PBEsol predicts that CdP2 [Pna21] (-2.4% biaxial strain in the (001) plane) has a lowest zone-centre optic mode frequency (negative when imaginary) of 55.58 1/cm.
r2SCAN+D3(BJ)-ATM gives AgBr2Cs [P4/nmm, No. 129] a lowest zone-centre optic mode frequency (negative when imaginary) of 24.66 1/cm, a mean high-frequency relative permittivity of 3.311, a directionally averaged long-wavelength refractive index of 1.820 and an optical birefringence (extraordinary minus ordinary) of -0.045.
PET-OMAD-S (machine-learned potential) gives Ag5AuIn2 [I4/mmm, No. 139] a lowest zone-centre optic mode frequency (negative when imaginary) of 52.92 1/cm.
PBEsol predicts that Be2CuInTe4 [I-42m, No. 121] has a lowest zone-centre optic mode frequency (negative when imaginary) of 66.92 1/cm.